Calculations on InGa3Al2N6 (space group R3) (-2% (11-20) biaxial strain) with r2SCAN yield an out-of-plane strain normal to (11-20) of 1.372 %.
With r2SCAN+rVV10+SOC, we obtain for Mg2LaZn4 (space group I4/mmm) a V/N of 19.1 Å³/atom.
With HSE06+SOC, we obtain for holes in GaGeO3 (space group P-31m) a maximum PF/τ at 300 K with a Seebeck coefficient of at least 100 μV/K in magnitude of 18 ×10¹⁰ W/(m K² s).
With r2SCAN+rVV10, we obtain for Zr2CuSb3 (space group P21/m) a computed E_gap of 0.00 eV.
Calculations on Zr4AgZn (space group P4/mmm) with r2SCAN yield a B_0 of 105 GPa.
Calculations on CrPd6Ga (space group P4/mmm) with r2SCAN yield a Cr 3d PDOS at E_F (states/eV/Cr atom) of 1.60, a Pd 4d PDOS at E_F (states/eV/Pd atom) of 0.87, a Ga 4s PDOS at E_F (states/eV/Ga atom) of 0.13 and a Ga 4p PDOS at E_F (states/eV/Ga atom) of 0.21.
Calculations on Nb12VSn3 (space group Pmmm) with r2SCAN yield a Drude plasma frequency of 2.62 eV, a root mean square (RMS) electron velocity on the Fermi surface of 2.17 ×10⁵ m/s, an interconnect figure of merit ρλ of 17.4 ×10⁻¹⁶ Ω m², a lowest Drude plasma frequency of 2.37 eV, a largest principal plasma frequency of 2.75 eV and a resistivity scaling figure of merit ρλ for the best axis of 16.0 ×10⁻¹⁶ Ω m².
With r2SCAN, we obtain for Rh2Ga (space group P63/mmc) a bare intraband plasma frequency ħω_p of 5.01 eV, a lowest of the three principal unscreened plasma energies of 4.02 eV, a lowest plasmon frequency of 16.48 eV, a −ε′/ε″ (633 nm) of 0.05, a total solar absorptance of an opaque surface of 35 % and a visible light transmittance of a 10 nm film of 16 %.
With r2SCAN+rVV10, we obtain for Ba2AgP (space group R-3m) a ΔE_hull of 129 meV per atom, an atomisation energy per atom of 3.55 eV atom⁻¹ and a calculated density of 4.55 g/cc.
Calculations on Ag2Te3 (space group Immm) with PBEsol yield a V/N of 27.6 Å³/atom.
Calculations on NaBaCrH6 (space group F-43m) with r2SCAN yield a V/N of 13.2 Å³/atom.
Calculations on tetragonal rutile VO2 (shear strain of +1.5% between the [001] and [100] directions) with HSE06 yield a shearing stress (τ) of 2.154 GPa.
With rVV10, we obtain for Ni substituting for Hg in HgO (space group P3221) (1 in 12) a net μ_spin per cell of 2 μ_B and a maximum atom-resolved spin moment of 1.453 μ_B.
Calculations on Rb2CuCl4·2H2O (space group P42/mnm) with r2SCAN+U yield a mean local plus induced spin moment per Cu atom of 1 μ_B.
With r2SCAN+rVV10, we obtain for C16H12N2O8PtS4 (space group P-1) (pressure: 6 GPa) a computed E_gap of 1.11 eV.
Calculations on K2TeCl5 (space group Cmcm) with r2SCAN+rVV10 yield a real part of the dielectric function at 633 nm of 2.0 and an imaginary part of the dielectric function at 633 nm of 0.11.
With r2SCAN+SOC, we obtain for electrons in LaGa3(BO3)4 (space group R32) a S at carrier concentration 1e+18 cm⁻³ and T = 900 K of -762 μV/K, a S at carrier concentration 1e+19 cm⁻³ and T = 900 K of -564 μV/K, a S at carrier concentration 1e+20 cm⁻³ and T = 900 K of -366 μV/K and a S at carrier concentration 1e+21 cm⁻³ and T = 900 K of -170 μV/K.
With r2SCAN with HSE06 band edges, we obtain for selenium-site antimony in ternary skutterudite Rh2Ge3Se3 (Wyckoff position 18f (0.02, 0.19, 0.33), at the chemical potential limit most favorable to the defect) an E_form at the VBM (q = 0) of 0.64 eV and an E_form at the VBM (q = -1) of 0.64 eV.
With HSE06, we obtain for SrV3O7 (space group Pnma) a computed E_gap of 3.75 eV.
With r2SCAN+D3(BJ)-ATM, we obtain for a neutral calcium monovacancy in a sheet of CaPS3 (40 atoms per supercell, pure elements as reference) an E_f of 7.50 eV.
With r2SCAN, we obtain for Ti2Ni2Ag (space group P4/mbm) a Drude plasma frequency of 3.24 eV, a root mean square (RMS) electron velocity on the Fermi surface of 2.55 ×10⁵ m/s, an interconnect figure of merit ρλ of 13.9 ×10⁻¹⁶ Ω m², a lowest Drude plasma frequency of 2.92 eV, a largest principal plasma frequency of 3.80 eV and a resistivity scaling figure of merit ρλ for the best axis of 12.1 ×10⁻¹⁶ Ω m².
Calculations on Ba3Ho4O9 (space group R32) with r2SCAN (remark: has imaginary modes) yield a phonon ω_min (imaginary modes negative) of -11 cm⁻¹, a maximum phonon wavenumber of 680 cm⁻¹ and an ω_LO,max at Γ of 680 cm⁻¹.
With HSE06+SOC, we obtain for conduction electrons in orthorhombic LiMgN a S at carrier concentration 1e+18 cm⁻³ and T = 600 K of -564 μV/K, a S at carrier concentration 1e+19 cm⁻³ and T = 600 K of -368 μV/K, a S at carrier concentration 1e+20 cm⁻³ and T = 600 K of -185 μV/K and a S at carrier concentration 1e+21 cm⁻³ and T = 600 K of -57 μV/K.
With PET-MAD-S 1.6 (machine-learned potential), we obtain for In2Al2P3Sb (space group R3m) (at the lattice parameters of Ga2Al2P3Sb) a minimum optical phonon frequency ω_min at the Γ point (imaginary modes negative) of 24.93 cm⁻¹.
With r2SCAN+rVV10, we obtain for Pm-3m NdHg(100) on I-42m Cu2CdGeTe4(001) a smallest cross-interface atomic separation of 2.56 Å and an interfacial dipole of -1.60 eV.
With r2SCAN, we obtain for V6Al2Sn (space group C2/m) a net magnetic moment μ of 0.00 μB/atom.
With r2SCAN, we obtain for Ba3CaS4 (space group Pmma) a harmonic mean of the directional hole effective masses of 0.633 m0 and a configurational energy (P4/mmm ordering taken as zero) of -2.014 meV per atom.
Calculations on CaAg5In7 (space group Imm2) with r2SCAN yield a R(450 nm) of 73 %, a R(550 nm) of 74 %, a R(633 nm) of 75 % and a R(650 nm) of 76 %.
With HSE06, we obtain for Ra2La2Cu2Ti2O11 (space group P4/mmm) a largest absolute integrated magnetization in any Cu atomic sphere of 0.67 μ_B.
Calculations on HfMn6Ge6 (space group P6/mmm) with r2SCAN yield a B_0 of 147 GPa.
Calculations on Cs2ZrTe3 (space group Cmcm) with r2SCAN+rVV10 yield a B_0 of 17 GPa.
With HSE06, we obtain for Zn8Sc15SbO32 (space group R-3m) a V/N of 12.1 Å³/atom.